First-principles data

compound, symmetry, functional, density [g/cm³], cohesive energy [eV/atom], lab value
RuB31N32, Imm2, r2SCAN+rVV10, 2.53, 6.80, -
MoO2, "R3m, #160", r2SCAN+rVV10, 6.34, 5.95, "MoO2 (P21/c): cohesive energy = 6.03 eV per atom (atomization enthalpy at 298 K, from measured heats, thermochemical cycle); MoO2 (distorted rutile, P21/c): density = 6.47 g/cm³"